First-principles data

Within the study of adsorption in BEEF-vdW (on RPBE's structures), the Cu<sub>5</sub>Sn<sub>7</sub>(1 0 1) surface in I4mm is found to have a Bayesian error estimate σ for the adsorption energy of hydrogen (BEEF-vdW) of 0.24 eV.